Simulation summary

| crystal | symmetry | expt. | theory | remark | result |
|---|---|---|---|---|---|
| Ba2MgAs2 | Ibam | - | r²SCAN+rVV10 | - | formation energy relative to the convex hull 0.0 meV per atom; atomisation energy per atom 3.75 eV/atom; mass per unit volume 4.70 g/cm³ |
| Gd3Ga5O12 | Ia-3d | density = 7.1 g/cm³ | r²SCAN | - | formation energy relative to the convex hull 0.0 meV per atom; atomisation energy per atom 5.79 eV/atom; mass per unit volume 7.10 g/cm³ |
| Pr2TeS2 | P-3m1 | - | r²SCAN+rVV10 | 4f levels left out | formation energy relative to the convex hull 0.0 meV per atom; mass per unit volume 5.35 g/cm³; E_form (SOC) -2.177 eV/atom |
| LiCaSb | Pnma | - | r²SCAN | - | formation energy relative to the convex hull 0.0 meV per atom; atomisation energy per atom 3.18 eV/atom; mass per unit volume 3.80 g/cm³; E_form (SOC) -1.112 eV/atom |